Formula	Space group	Method	Cell volume (hexagonal axes, Z = 3) [Å³]	Volume per atom [Å³]
InSbSe2	#166	PET-OMAD-S (machine-learned potential)	314.7	26.22